Simulation summary

| formula | space group | method | remark | ΔE relative to the I4̄ configuration [meV/atom] |
|---|---|---|---|---|
| GaHg₂CuSe₄ | Ama2 | SOGGA11-X | doubtful: it includes the strain energy of another functional's geometry | 8.137 |
| CuAgGa2Se4 | Aem2 | PBEsol+D3(BJ) | doubtful: it includes the strain energy of another functional's geometry | 38.36 |
| TlCdZnAgS₄ | Aem2 | AM05 | doubtful: it includes the strain energy of another functional's geometry | 3.690 |